DFT results

Crystal; Space group; Functional; Result
NaK2As; No. 194; LDA; "cell volume 238.5 Å³; number of atoms in the cell 8"
cubic Ag2O; -; revTPSS; volume of the unit cell (Z = 2) 107.2 Å³
Cd4SSe2Te; No. 6; Stillinger-Weber (force field); "conventional cell volume 227.1 Å³; number of formula units Z 1; volume per atom 28.39 Å³"
Sn4S3Se; Imm2; rev-vdW-DF2; "cell volume V 396.4 Å³; number of atoms in the cell 16"
Pb3GeSe4; No. 123; GFN1-xTB (tight binding); unit cell volume (Z = 1) 193.9 Å³
Ir3MoTi4; No. 139; r²SCAN; "volume of the unit cell 238.8 Å³; number of formula units Z 2; volume per atom 14.93 Å³"
Co2Ni3; No. 65; PET-OMat-S (machine-learned potential); "unit-cell volume (Z = 2) 109.8 Å³; volume per atom 10.98 Å³"
In3Pd12W; No. 123; r²SCAN; "cell volume V 251.0 Å³; number of formula units Z 1; volume per atom 15.69 Å³"
Nb8Mn3O16; No. 53; r2SCAN+U; "volume of the conventional unit cell 662.0 Å³; number of atoms in the cell 54"
HgCsSF; No. 2; HSE06; cell volume (Z = 2) 266.3 Å³
Ca3PBi; No. 25; SevenNet-l3i5 (machine-learned potential); "unit cell volume 174.9 Å³; number of formula units Z 1"
rock-salt NaCl; No. 225; PBEsol; "volume of the conventional unit cell 175.8 Å³; number of formula units Z 4"
HfGeF8; No. 14; r2SCAN+rVV10; "cell volume 588.4 Å³; number of formula units Z 4"
Sn6Fe4Y; No. 121; MACE-MPA-0 (machine-learned potential); "unit-cell volume 438.5 Å³; number of formula units Z 2"
MoLiPO; No. 51; PET-MAD-S 1.6 (machine-learned potential); unit-cell volume (Z = 2) 113.8 Å³
NbZrSi; No. 139; r²SCAN; unit cell volume (12 atoms) 217.4 Å³
SrSiH6; R-3m; HSE06; "conventional cell volume (hexagonal axes) 234.8 Å³; number of atoms in the cell 24"
AlLaSeS; No. 6; TM; "unit-cell volume 92.85 Å³; number of formula units Z 1"
Ga4Au3CuSc4; No. 6; r²SCAN; unit cell volume (12 atoms) 214.6 Å³
Zn2PdNi; No. 139; r²SCAN; "unit cell volume 102.6 Å³; number of atoms in the cell 8; volume per atom 12.82 Å³"
Ni2SrF6; No. 162; r2SCAN+U; volume of the unit cell (9 atoms) 125.0 Å³
rutile MgF2; No. 136; PBEsol; "volume of the unit cell 65.99 Å³; number of formula units Z 2; volume per atom 11.00 Å³"
beta-cristobalite SiO2; No. 122; WC; "unit cell volume 187.3 Å³; number of atoms in the cell 12"
CuLi2SiS4; No. 31; r²SCAN; "unit-cell volume 304.8 Å³; number of formula units Z 2"